First-principles data

LaZn2Sn2 (I4/mmm) by DFT-r2SCAN -> absorption cross section per particle volume (C_abs/V) for a small sphere immersed in water, 400 to 700 nm 12 μm²/μm³, absorption cross section per particle volume (C_abs/V) for a small sphere immersed in water, 700 to 1350 nm 4.2 μm²/μm³